DFT results

| formula | space group | theory | calculated VBM–CBM gap [eV] |
|---|---|---|---|
| Mn2TiSe3 | Pm | r2SCAN+rVV10 | 0.00 |